Simulation summary

1. Hg2 S1 Se1 in P3m1: PBEsol+D3 volume of the unit cell 107.5 Å³, number of formula units Z 1
2. B7N2P5 in I-4m2: GFN1-xTB (tight binding) volume of the unit cell 284.6 Å³, number of atoms in the cell 28, volume per atom 10.16 Å³
3. F6 Na1 Ta1 in Fm-3m: B3PW91 volume of the unit cell 614.5 Å³, number of formula units Z 4
4. La4 O7 Sr1 in C2/m: HSE06 hybrid DFT volume of the unit cell (24 atoms) 408.2 Å³
5. B1 Li1 Pd1 in F-43m: r2SCAN meta-GGA volume of the unit cell (12 atoms) 135.5 Å³
6. Ag2 Au1 Ti1 in I4/mmm: EAM (force field) volume of the unit cell 138.3 Å³, number of atoms in the cell 8
7. Os4 Sc11 in Fm-3m: r2SCAN meta-GGA volume of the unit cell (Z = 8) 2370 Å³
8. Al1 Li6 in R-3m: DFT (PBE) volume of the unit cell (hexagonal axes, Z = 3) 379.5 Å³, volume per atom 18.07 Å³
9. tetragonal BaO2 in I4/mmm: r2SCAN meta-GGA volume of the unit cell (6 atoms) 99.54 Å³, volume per atom 16.59 Å³
10. wurtzite MgO in P63mc: DFT (PBEsol) volume of the unit cell (4 atoms) 47.32 Å³, volume per atom 11.83 Å³
11. B1 In1 N1 Sb1 in P3m1: DFT-LDA volume of the unit cell 67.03 Å³, number of atoms in the cell 4
12. calcite CaCO3 in R-3c: DFT (PBEsol) volume of the unit cell (hexagonal axes) 366.0 Å³, number of atoms in the cell 30
13. fluorite-type MgF2 in Fm-3m: r2SCAN meta-GGA volume of the unit cell 119.3 Å³, number of atoms in the cell 12, volume per atom 9.940 Å³
14. Ga2 Ge2 Se5 in P-3m1: rVV10 volume of the unit cell 208.9 Å³, number of atoms in the cell 9, volume per atom 23.22 Å³
15. Au1 Sb1 Sr1 in P63/mmc: N12 volume of the unit cell 163.9 Å³, number of atoms in the cell 6
16. Ru2 Ti1 in P-3m1: r2SCAN meta-GGA volume of the unit cell (3 atoms) 42.78 Å³, volume per atom 14.26 Å³
17. Ag1 Hf2 Pd3 in P4mm: r2SCAN meta-GGA volume of the unit cell (6 atoms) 103.2 Å³, volume per atom 17.20 Å³
18. Ca1 La2 Si2 Te2 in P-3m1: r2SCAN meta-GGA volume of the unit cell 197.8 Å³, number of atoms in the cell 7
19. Cr1 P2 W1 in Imm2: r2SCAN meta-GGA volume of the unit cell (8 atoms) 110.4 Å³
20. F6 Na1 Rb2 Sc1 in Fm-3m: r2SCAN meta-GGA volume of the unit cell (40 atoms) 629.2 Å³
21. Ti2Co7 in Fmmm: EAM (force field) volume of the unit cell 452.4 Å³, number of formula units Z 4
22. Co1 Hf1 O6 Sn1 in P42nm: r2SCAN+U+rVV10 volume of the unit cell (Z = 2) 198.4 Å³, volume per atom 11.02 Å³
23. wurtzite ZnTe in P63mc: BLYP volume of the unit cell (Z = 2) 130.3 Å³
24. KBaHgSb in P-43m: DFT (PBEsol) volume of the unit cell 554.3 Å³, number of atoms in the cell 16
25. C15H15O2RuS in P-1: r2SCAN+rVV10 volume of the unit cell (Z = 2) 663.7 Å³
26. Sc6Ge7Br14Cl18 in P1: r2SCAN+rVV10 volume of the unit cell 1307 Å³, number of atoms in the cell 45
27. LiTl2InF6 in Fm-3m: vdW-DF2 volume of the unit cell 648.4 Å³, number of formula units Z 4
28. Ba1 Pd1 Si2 in Pmmn: r2SCAN meta-GGA volume of the unit cell 182.8 Å³, number of atoms in the cell 8, volume per atom 22.85 Å³
29. Cd3 La1 Y2 in P-3m1: r2SCAN meta-GGA volume of the unit cell 165.8 Å³, number of atoms in the cell 6, volume per atom 27.64 Å³
30. Au3 In2 Sn1 in C2/m: WC (remark: doubtful: it relaxed to a cell whose proportions differ from the given one's by over 8%) volume of the unit cell (Z = 2) 251.6 Å³
31. Pb4 Se3 Te2 Zn1 in R-3m: HSE06 hybrid DFT volume of the unit cell (hexagonal axes) 870.7 Å³, number of atoms in the cell 30
32. La1 O6 Sb1 Sc2 in R32: SevenNet-0 (machine-learned potential) volume of the unit cell (hexagonal axes, Z = 3) 404.4 Å³